DFT results

r2SCAN meta-GGA run on orthorhombic HfZrTi2Ir2 in Imm2, 1 + 1 superlattice finished: mean distance from Hf to its 16 nearest neighbours = 3.134 Å